DFT results

| Compound | Symmetry | Case | Method | Remark | Result |
|---|---|---|---|---|---|
| Sc4Ge2O | I4/mmm, #139 | (100) surface, 10.3 Å thick | MACE-MPA-0 (machine-learned potential) | - | surface energy 1.13 J/m2 |
| CsCr3S3 (cesium chromium sulfide) | Fmmm, #69 | - | r²SCAN | - | formation energy -0.90 eV/atom |
| IrSe2F | C2/m, #12 | - | r²SCAN | - | elastic constant (C46) 11.4 GPa |
| intermetallic Sr2Pd3AuSn4 | P-4m2, #115 | - | r²SCAN | - | colour CIELAB (L*) 83; colour CIELAB (a*) -1; colour CIELAB (b*) 13; colour CIELAB (C*) 13 |
| Ba2Zn2SiSn | P-6m2, #187 | (11-20) surface, 6.7 Å thick | LDA | - | work function 2.95 eV |
| RbCaSb (rubidium calcium antimonide) | P4/nmm, #129 | at T = 600 K | r2SCAN+rVV10 | - | cubic forces at classical thermal displacements percent of harmonic 29; four phonon percent of heat carrying phonons scattering 24; tunnelling percent of conductivity 10 |
| RbAlP2S7 | C2 | - | r2SCAN+rVV10 shifted to the HSE06 gap | - | onset of direct absorption at 1 per μm 3.79 eV; calculated onset above band gap 0.10 eV; onset of direct absorption at 10 per μm 4.01 eV; direct absorption at 589 nm 0.00 per μm; efficiency of an ideal solar cell 0.5 μm thick by direct absorption 0.4 % |
| film of Pnna SnWO4(010) on P4_2/nmc HfO2(100) | - | - | r2SCAN+rVV10 | - | work of separation 0.866 J/m²; shortest distance across 2.06 Å; interface dipole -0.489 eV |
| LaPt2Si2 (lanthanum platinum silicide) | I4/mmm, #139 | - | r²SCAN | - | shear modulus 42 GPa; Young's modulus 114 GPa |
| C10H8Cl2F2N2Pt | P-1, #2 | pressurized to 0.5 GPa | HSE06+D3(BJ) | doubtful | hole mass (harmonic mean over directions) 8.645 m_e |
| Ni3Ag6InSb (nickel silver indium antimonide) | Cm, #8 | ε_[010] = -1%, uniaxial | PBEsol | - | volume 15.7 Å³/atom |
| Y4AgS2 (yttrium silver sulfide) | R-3m, #166 | - | r²SCAN | - | shear modulus 29 GPa; Young's modulus 77 GPa |
| intermetallic Ba2Au4SnBi3 | P-4m2, #115 | - | r2SCAN+rVV10 | - | states at the Fermi level per eV per atom of its element (Ba 5d) 0.27; states at the Fermi level per eV per atom of its element (Au 5d) 0.095; states at the Fermi level per eV per atom of its element (Sn 5s) 0.030; states at the Fermi level per eV per atom of its element (Sn 5p) 0.41; states at the Fermi level per eV per atom of its element (Bi 6s) 0.015; states at the Fermi level per eV per atom of its element (Bi 6p) 0.43 |
| PdBaIO6 | C2, #5 | - | r²SCAN | - | magnetic moment 0.00 μB/atom |
| Fe3GaSn2 | P6/mmm | - | r²SCAN | - | density 7.66 g/cm³; energy above competing phases 86 meV/atom; cohesive energy 3.89 eV/atom; states at Fermi level 0.31 per eV per atom |
| SnTe2 | R-3m | - | r2SCAN+rVV10 | - | mean Bader basin volume (Sn) 21.4 Å³; mean Bader basin volume (Te) 36.7 Å³ |